{"compound": "defect chalcopyrite CdAl2S4", "space_group": "I-4", "method": "DFT-r2SCAN", "volume of the conventional unit cell [Å³]": 318.4, "number of formula units Z": 2}
{"compound": "Sr4Ba2Te5S", "space_group": "#2", "method": "DFT-HSE06", "volume of the conventional unit cell [Å³]": 454.3, "number of atoms in the cell": 12}
{"compound": "B2NAs", "space_group": "#187", "method": "LDA+SOC", "volume of the conventional unit cell (4 atoms) [Å³]": 51.16}
{"compound": "Ba3Mo2O7", "space_group": "I4/mmm", "method": "PET-OMAD-S (machine-learned potential)", "volume of the conventional unit cell (24 atoms) [Å³]": 343.5}
{"compound": "hcp Hf", "method": "DFT-r2SCAN", "volume of the conventional unit cell (2 atoms) [Å³]": 44.52}
{"compound": "PdFe5N4", "space_group": "#115", "method": "DFT-r2SCAN", "volume of the conventional unit cell (Z = 1) [Å³]": 114.7}
{"compound": "Ba3Pt2O7", "space_group": "Cc", "method": "DFT-r2SCAN", "volume of the conventional unit cell (Z = 8) [Å³]": 1557}
{"compound": "InAlSe2", "space_group": "#160", "method": "DFT-r2SCAN", "volume of the conventional unit cell (hexagonal axes, 12 atoms) [Å³]": 280.1, "volume per atom [Å³]": 23.34}
{"compound": "AuEuGe", "space_group": "#187", "method": "DFT-r2SCAN", "volume of the conventional unit cell [Å³]": 68.35, "number of formula units Z": 1, "volume per atom [Å³]": 22.78}
{"compound": "PbSn", "space_group": "R-3m", "method": "MACE-MPA-0 (machine-learned potential)", "volume of the conventional unit cell (hexagonal axes) [Å³]": 179.1, "number of atoms in the cell": 6}
{"compound": "GaTmS3", "space_group": "#40", "method": "r2SCAN+rVV10", "volume of the conventional unit cell (Z = 4) [Å³]": 492.4}
{"compound": "V4SiO6", "space_group": "#62", "method": "r2SCAN+U", "volume of the conventional unit cell (Z = 4) [Å³]": 431.6}
{"compound": "Cr2RbF6", "space_group": "#10", "method": "r2SCAN+U", "volume of the conventional unit cell (9 atoms) [Å³]": 131.7}
{"compound": "AuPTeI", "space_group": "#26", "method": "LAK", "volume of the conventional unit cell [Å³]": 251.9, "number of formula units Z": 2, "volume per atom [Å³]": 31.49}
{"compound": "LiZn2ScO4", "space_group": "I-42m", "method": "rigid-ion Morse (force field)", "volume of the conventional unit cell (16 atoms) [Å³]": 195.5}
{"compound": "Cs3MgBr5", "space_group": "I4/mcm", "method": "SevenNet-0 (machine-learned potential)", "volume of the conventional unit cell [Å³]": 1536, "number of formula units Z": 4, "volume per atom [Å³]": 42.66}
{"compound": "SnTiSr2O6", "space_group": "#87", "method": "PET-OMAD-S (machine-learned potential)", "volume of the conventional unit cell (20 atoms) [Å³]": 249.4}
{"compound": "PdGa2O5", "space_group": "C2/m", "method": "r2SCAN+rVV10", "volume of the conventional unit cell [Å³]": 375.4, "number of atoms in the cell": 32}
{"compound": "UNH", "space_group": "#166", "method": "DFT-r2SCAN", "volume of the conventional unit cell (hexagonal axes, Z = 6) [Å³]": 235.6}
{"compound": "Ta5HfC5", "space_group": "#12", "method": "DFT-r2SCAN", "volume of the conventional unit cell [Å³]": 267.1, "number of atoms in the cell": 22}
{"compound": "Ti8La7Sb8AsO48", "space_group": "#1", "method": "DFT-HSE06", "volume of the conventional unit cell (72 atoms) [Å³]": 962.6}
{"compound": "Pd5Mn", "space_group": "#189", "method": "DFT-r2SCAN", "volume of the conventional unit cell [Å³]": 89.76, "number of formula units Z": 1}
{"compound": "Sc4Pd5In", "space_group": "P4/mmm", "method": "DFT-HSE06", "volume of the conventional unit cell [Å³]": 179.2, "number of atoms in the cell": 10}
{"compound": "AlPt2CdBa", "space_group": "#119", "method": "r2SCAN+D3(BJ)-ATM", "volume of the conventional unit cell (Z = 2) [Å³]": 222.4, "volume per atom [Å³]": 22.24}
{"compound": "CuNbBaAs2", "space_group": "#119", "method": "AM05", "volume of the conventional unit cell (Z = 2) [Å³]": 219.5}
{"compound": "MnPt3Fe2", "space_group": "#12", "method": "DFT-PBEsol", "remark": "not the ground state", "volume of the conventional unit cell [Å³]": 163.5, "number of formula units Z": 2}
{"compound": "ZrIBr", "space_group": "P21/m", "method": "r2SCAN+rVV10", "volume of the conventional unit cell (Z = 4) [Å³]": 349.1}
{"compound": "TiZrGe2Te2", "space_group": "#99", "method": "SOGGA", "volume of the conventional unit cell (6 atoms) [Å³]": 117.9}
{"compound": "Cs6H4IBr", "space_group": "#12", "method": "MACE-MPA-0 (machine-learned potential)", "volume of the conventional unit cell (24 atoms) [Å³]": 928.3}
{"compound": "1T-HfTe2", "space_group": "#164", "method": "r2SCAN+D4", "volume of the conventional unit cell (3 atoms) [Å³]": 94.44}
{"compound": "InCo2Mn", "space_group": "#225", "method": "DFT-HSE06", "remark": "doubtful", "volume of the conventional unit cell [Å³]": 247.4, "number of formula units Z": 4, "volume per atom [Å³]": 15.46}
{"compound": "Ta4CoNi", "space_group": "Cccm", "method": "EAM (force field)", "volume of the conventional unit cell (Z = 4) [Å³]": 373.9}